Simulation summary

According to PBE+D3(BJ), HgZnSbI in P3m1 has a cell volume (4 atoms) of 133.0 Å³.
At the r²SCAN+rVV10 level, AsTe₂ in C2 shows a cell volume (12 atoms) of 364.3 Å³ and a volume per atom of 30.36 Å³.
According to r2SCAN, Sr₂Ag₆AlGa₃ in P6̄m2 has a cell volume of 248.8 Å³ and a number of formula units Z of 1.
According to PET-MAD-S 1.6 (machine-learned potential), Ga₁₃C₂ in R3̄m has a cell volume (hexagonal axes) of 876.8 Å³ and a number of formula units Z of 3.
According to LDA, geikielite (MgTiO₃) has a cell volume (hexagonal axes) of 299.3 Å³ and a number of formula units Z of 6.
At the LAK level, SrPbO3 in R-3c shows a cell volume (hexagonal axes, Z = 6) of 459.2 Å³.
According to PBEsol, Y₆Zn₃AlGa₂ in Immm has a cell volume of 528.5 Å³ and a number of atoms in the cell of 24.
At the r2SCAN level, WMo₄Al in P1̄ shows a cell volume of 93.02 Å³ and a number of formula units Z of 1.
At the MACE-MPA-0 (machine-learned potential) level, Li₃P in Pm3̄n shows a cell volume (Z = 2) of 108.4 Å³.
According to r²SCAN+rVV10, InTe₂ in P3̄m1 has a cell volume (Z = 1) of 90.51 Å³.
According to r²SCAN+D4, LaBiTe₅ in Cmcm has a cell volume (28 atoms) of 884.2 Å³ and a volume per atom of 31.58 Å³.
At the PBEsol level, CsTl₃Cd₂Ti₂O₈ in P4̄ shows a cell volume (Z = 1) of 290.8 Å³.